First-principles data

Compound  Theory  Remark  Result
Fm-3m YN(100) on Ia-3 Sc2O3(100)  r²SCAN+rVV10  -  work of separation per unit area 1.33 J m-2; smallest cross-interface atomic separation 2.06 Å; interface dipole barrier 0.481 eV
CoS2(100) (Pa-3) on NiSi2(110) (Fm-3m)  r²SCAN+rVV10  -  work of separation per unit area 0.90 J m-2; smallest cross-interface atomic separation 2.20 Å; contact potential difference Φ(film) − Φ(substrate) 0.16 eV
C2/c Y2SiO5(11-1) on R-3c Al2O3(0001)  r²SCAN+rVV10  -  work of separation per unit area 1.94 J m-2; smallest cross-interface atomic separation 1.72 Å; interface dipole barrier -0.634 eV
Fm-3m Ir(100) on P213 ZrOS(100)  r²SCAN+rVV10  this method failed a lab check: work of separation  work of separation per unit area 2.57 J m-2